{"compound": "amorphous Zn54In46 oxide", "method": "r2SCAN", "remark": "a learned potential made the glass", "low-frequency dielectric constant": 14.1}
{"compound": "amorphous Zr71Sr20Hf9 oxide", "method": "r2SCAN", "remark": "a learned potential made the glass", "low-frequency dielectric constant": 19.944}
{"compound": "glassy Sb₄₉Se₅₁", "method": "r2SCAN", "remark": "a learned potential made the glass", "low-frequency dielectric constant": 28.355}
{"compound": "glassy 64HfO₂-36BaO (mol%)", "method": "r2SCAN", "remark": "a learned potential made the glass", "low-frequency dielectric constant": 17.468}